Simulation summary

Within DFT-HSE06, the V_O defect in ferroelectric lithium metaniobate (remark: further charges may be stable) is found to have a zero-phonon line energy E_ZPL for capture of a hole by the defect with charge +1 of 4.13 eV, a relaxation energy for hole capture in charge state +1 of 1.08 eV, a ⟨ħω⟩ (h⁺ capture, initial q = +1) of 74 meV, a Huang–Rhys factor S (lower bound, hole capture, q = +1) of 14.6, a classical barrier for nonradiative hole capture in charge state +1 of 2.14 eV and an Eem (radiative h⁺ capture, initial charge +1) of 3.04 eV. The V_Sr defect in PdZnSr3O6 (space group No. 167) was studied in r²SCAN with HSE06 band edges, where its ZPL of the conduction-band-to-defect transition (initial charge state -1) equals 2.91 eV, its Franck–Condon shift for electron capture at charge -1 equals 0.71 eV, its mean phonon energy ħω for electron capture at q = -1 equals 54 meV, its lower limit on the Huang–Rhys factor for electron capture by a center of charge -1 equals 13.1, its classical electron capture barrier for charge state -1 equals 1.71 eV and its luminescence band maximum for radiative capture of an electron by the defect with charge -1 equals 2.20 eV. The F_O defect in monoclinic zirconium(IV) oxide (space group No. 14) (crystallographic site 4e, x/a = 0.43, y/b = 0.17, z/c = 0.66) was studied in DD-RSH-CAM (remark: further charges may be stable), where its zero-phonon line energy E_ZPL for capture of a hole by the defect with charge 0 equals 5.82 eV, its relaxation energy for hole capture in charge state 0 equals 0.93 eV, its ⟨ħω⟩ (h⁺ capture, initial q = 0) equals 71 meV, its Huang–Rhys factor S (lower bound, hole capture, q = 0) equals 13.1, its classical barrier for nonradiative hole capture in charge state 0 equals 6.44 eV and its Eem (radiative h⁺ capture, initial charge 0) equals 4.89 eV. Within r²SCAN+rVV10 with HSE06 band edges, the As_Ge defect in ordered GeSe0.75S0.25 (space group No. 2) (Wyck. 2i, x/a = 0.24, y/b = 0.87, z/c = 0.38) is found to have a ZPL of the conduction-band-to-defect transition (initial charge state 0) of 0.73 eV, a Franck–Condon shift for electron capture at charge 0 of 0.59 eV, a mean phonon energy ħω for electron capture at q = 0 of 10 meV, a lower limit on the Huang–Rhys factor for electron capture by a center of charge 0 of 56.1 and a classical electron capture barrier for charge state 0 of 0.01 eV. Within r²SCAN+rVV10 with HSE06 band edges, the P_Si defect in stannite HgCu2SiTe4 is found to have a zero-phonon line energy E_ZPL for capture of a hole by the defect with charge 0 of 0.58 eV, a relaxation energy for hole capture in charge state 0 of 0.13 eV, a ⟨ħω⟩ (h⁺ capture, initial q = 0) of 12 meV, a Huang–Rhys factor S (lower bound, hole capture, q = 0) of 10.6, a classical barrier for nonradiative hole capture in charge state 0 of 0.40 eV and an Eem (radiative h⁺ capture, initial charge 0) of 0.45 eV. Within r²SCAN+rVV10 with HSE06 band edges, the V_In defect in InRb6P3S14 (space group No. 15) is found to have a ZPL of the conduction-band-to-defect transition (initial charge state 0) of 1.66 eV, a Franck–Condon shift for electron capture at charge 0 of 0.90 eV, a mean phonon energy ħω for electron capture at q = 0 of 36 meV, a lower limit on the Huang–Rhys factor for electron capture by a center of charge 0 of 25.1, a classical electron capture barrier for charge state 0 of 0.16 eV and a luminescence band maximum for radiative capture of an electron by the defect with charge 0 of 0.75 eV. Within r²SCAN+rVV10 with HSE06 band edges, Er replacing Ag in Ag3SbSe2S2 (space group C2, monoclinic) (site 2a: 0 0 0) (remark: further charges may be stable) is found to have a ZPL of the conduction-band-to-defect transition (initial charge state +1) of 0.57 eV, a Franck–Condon shift for electron capture at charge +1 of 0.48 eV, a mean phonon energy ħω for electron capture at q = +1 of 17 meV and a classical electron capture barrier for charge state +1 of 0.00 eV. S vacancy in Mg3ZnS4 (space group P-43m) was studied in r²SCAN with HSE06 band edges, where its zero-phonon line energy E_ZPL for capture of a hole by the defect with charge +1 equals 2.16 eV, its relaxation energy for hole capture in charge state +1 equals 1.29 eV, its ⟨ħω⟩ (h⁺ capture, initial q = +1) equals 25 meV, its Huang–Rhys factor S (lower bound, hole capture, q = +1) equals 50.7, its classical barrier for nonradiative hole capture in charge state +1 equals 0.15 eV and its Eem (radiative h⁺ capture, initial charge +1) equals 0.87 eV. The N_O defect in rutile tin(IV) oxide (space group No. 136) was studied in DFT-HSE06 (remark: further charges may be stable), where its zero-phonon line energy E_ZPL for capture of a hole by the defect with charge -1 equals 2.50 eV, its relaxation energy for hole capture in charge state -1 equals 1.06 eV, its ⟨ħω⟩ (h⁺ capture, initial q = -1) equals 56 meV, its Huang–Rhys factor S (lower bound, hole capture, q = -1) equals 18.9, its classical barrier for nonradiative hole capture in charge state -1 equals 0.49 eV and its Eem (radiative h⁺ capture, initial charge -1) equals 1.44 eV. Within r²SCAN with HSE06 band edges, the F_S defect in CuCaSF (space group No. 129) (remark: further charges may be stable) is found to have a ZPL of the conduction-band-to-defect transition (initial charge state +1) of 1.47 eV, a Franck–Condon shift for electron capture at charge +1 of 1.02 eV, a mean phonon energy ħω for electron capture at q = +1 of 17 meV, a lower limit on the Huang–Rhys factor for electron capture by a center of charge +1 of 58.1 and a classical electron capture barrier for charge state +1 of 0.05 eV. The Ti_Nb defect in lutetium orthoniobate (LuNbO4) (space group No. 13) was studied in r²SCAN with HSE06 band edges, where its ZPL of the conduction-band-to-defect transition (initial charge state 0) equals 3.93 eV, its Franck–Condon shift for electron capture at charge 0 equals 1.13 eV, its mean phonon energy ħω for electron capture at q = 0 equals 54 meV, its lower limit on the Huang–Rhys factor for electron capture by a center of charge 0 equals 21.1, its classical electron capture barrier for charge state 0 equals 1.72 eV and its luminescence band maximum for radiative capture of an electron by the defect with charge 0 equals 2.79 eV. Within r²SCAN with HSE06 band edges, the Ba_i defect in Al4BaO7 (space group No. 62) (remark: further charges may be stable) is found to have a zero-phonon line energy E_ZPL for capture of a hole by the defect with charge +1 of 5.16 eV, a relaxation energy for hole capture in charge state +1 of 0.78 eV, a ⟨ħω⟩ (h⁺ capture, initial q = +1) of 58 meV, a classical barrier for nonradiative hole capture in charge state +1 of 6.19 eV, an Eem (radiative h⁺ capture, initial charge +1) of 4.38 eV and a PL FWHM (300 K, hole capture, initial charge +1) of 0.56 eV. Within r²SCAN+rVV10 with HSE06 band edges, Cd on Te's site in CdTe (space group P6422) (remark: further charges may be stable; From another starting structure this defect rearranged the whole cell, so a lower form exists, its energies are upper limits, and its levels may be wrong) is found to have a zero-phonon line energy E_ZPL for capture of a hole by the defect with charge 0 of 0.61 eV, a relaxation energy for hole capture in charge state 0 of 0.49 eV, a ⟨ħω⟩ (h⁺ capture, initial q = 0) of 8 meV, a Huang–Rhys factor S (lower bound, hole capture, q = 0) of 58.1 and a classical barrier for nonradiative hole capture in charge state 0 of 0.01 eV. The Fe_Sc defect in AlScTeO6 (space group No. 163) was studied in r²SCAN with HSE06 band edges, where its zero-phonon line energy E_ZPL for capture of a hole by the defect with charge -1 equals 3.42 eV, its relaxation energy for hole capture in charge state -1 equals 0.70 eV, its ⟨ħω⟩ (h⁺ capture, initial q = -1) equals 82 meV, its Huang–Rhys factor S (lower bound, hole capture, q = -1) equals 8.6, its classical barrier for nonradiative hole capture in charge state -1 equals 2.62 eV and its Eem (radiative h⁺ capture, initial charge -1) equals 2.72 eV. Within DFT-HSE06, the In_Ti defect in rutile titanium(IV) oxide (remark: further charges may be stable) is found to have a ZPL of the conduction-band-to-defect transition (initial charge state 0) of 3.14 eV, a Franck–Condon shift for electron capture at charge 0 of 1.24 eV, a mean phonon energy ħω for electron capture at q = 0 of 57 meV, a lower limit on the Huang–Rhys factor for electron capture by a center of charge 0 of 21.7, a classical electron capture barrier for charge state 0 of 0.72 eV and a luminescence band maximum for radiative capture of an electron by the defect with charge 0 of 1.90 eV. Within DFT-HSE06, the Ga_Sr defect in strontium gallate (SrGa2O4) (space group No. 14) (crystallographic site 4e, x/a = 0.22, y/b = 0.61, z/c = 0.23) is found to have a zero-phonon line energy E_ZPL for capture of a hole by the defect with charge 0 of 2.73 eV, a relaxation energy for hole capture in charge state 0 of 1.49 eV, a ⟨ħω⟩ (h⁺ capture, initial q = 0) of 51 meV, a classical barrier for nonradiative hole capture in charge state 0 of 0.26 eV, an Eem (radiative h⁺ capture, initial charge 0) of 1.24 eV and a PL FWHM (300 K, hole capture, initial charge 0) of 0.75 eV. Within r²SCAN with HSE06 band edges, the Al_Sn defect in AgSnO5As (space group No. 15) (remark: further charges may be stable) is found to have a ZPL of the conduction-band-to-defect transition (initial charge state 0) of 1.03 eV, a Franck–Condon shift for electron capture at charge 0 of 0.77 eV, a mean phonon energy ħω for electron capture at q = 0 of 56 meV, a lower limit on the Huang–Rhys factor for electron capture by a center of charge 0 of 13.7 and a classical electron capture barrier for charge state 0 of 0.02 eV. Within r²SCAN with HSE06 band edges, Cr on Ga's site in SrGa2Si2O8 (space group C2/c) (site 8f at 0.13 0.07 0.88) is found to have a zero-phonon line energy E_ZPL for capture of a hole by the defect with charge 0 of 3.26 eV, a relaxation energy for hole capture in charge state 0 of 1.55 eV, a ⟨ħω⟩ (h⁺ capture, initial q = 0) of 80 meV, a classical barrier for nonradiative hole capture in charge state 0 of 0.47 eV, an Eem (radiative h⁺ capture, initial charge 0) of 1.71 eV and a PL FWHM (300 K, hole capture, initial charge 0) of 0.87 eV. A vanadium dopant on a Ni site in O1-nickel(IV) oxide was studied in r²SCAN+rVV10 with HSE06 band edges (remark: further charges may be stable), where its zero-phonon line energy E_ZPL for capture of a hole by the defect with charge 0 equals 1.61 eV, its relaxation energy for hole capture in charge state 0 equals 0.08 eV, its Eem (radiative h⁺ capture, initial charge 0) equals 1.53 eV and its PL FWHM (300 K, hole capture, initial charge 0) equals 0.15 eV. The Na_Ca defect in Li4CaB2O6 (space group No. 58) was studied in r²SCAN with HSE06 band edges (remark: further charges may be stable), where its ZPL of the conduction-band-to-defect transition (initial charge state 0) equals 4.91 eV, its Franck–Condon shift for electron capture at charge 0 equals 1.50 eV, its mean phonon energy ħω for electron capture at q = 0 equals 91 meV, its lower limit on the Huang–Rhys factor for electron capture by a center of charge 0 equals 16.5, its classical electron capture barrier for charge state 0 equals 1.94 eV and its luminescence band maximum for radiative capture of an electron by the defect with charge 0 equals 3.41 eV. Within r²SCAN with HSE06 band edges, the Si_P defect in sodium monophosphide (NaP) (space group No. 19) (4a (0.15, 0.18, 0.12)) is found to have a ZPL of the conduction-band-to-defect transition (initial charge state 0) of 0.88 eV, a Franck–Condon shift for electron capture at charge 0 of 0.23 eV, a mean phonon energy ħω for electron capture at q = 0 of 26 meV, a lower limit on the Huang–Rhys factor for electron capture by a center of charge 0 of 8.7, a classical electron capture barrier for charge state 0 of 0.47 eV and a luminescence band maximum for radiative capture of an electron by the defect with charge 0 of 0.65 eV. Cl on Te's site in GaTeCl (space group Pnnm) was studied in r²SCAN+rVV10 with HSE06 band edges, where its ZPL of the conduction-band-to-defect transition (initial charge state 0) equals 1.53 eV, its Franck–Condon shift for electron capture at charge 0 equals 1.47 eV, its mean phonon energy ħω for electron capture at q = 0 equals 11 meV, its lower limit on the Huang–Rhys factor for electron capture by a center of charge 0 equals 129.4 and its classical electron capture barrier for charge state 0 equals 0.00 eV. Within r²SCAN with HSE06 band edges, the P_O defect in C-type dysprosium sesquioxide (remark: further charges may be stable) is found to have a zero-phonon line energy E_ZPL for capture of a hole by the defect with charge -1 of 3.20 eV, a relaxation energy for hole capture in charge state -1 of 0.95 eV, a ⟨ħω⟩ (h⁺ capture, initial q = -1) of 49 meV, a Huang–Rhys factor S (lower bound, hole capture, q = -1) of 19.1, a classical barrier for nonradiative hole capture in charge state -1 of 1.34 eV and an Eem (radiative h⁺ capture, initial charge -1) of 2.25 eV. Interstitial Cu in Y3CuO6 (space group P-1) was studied in r²SCAN with HSE06 band edges (remark: further charges may be stable), where its zero-phonon line energy E_ZPL for capture of a hole by the defect with charge +1 equals 1.48 eV.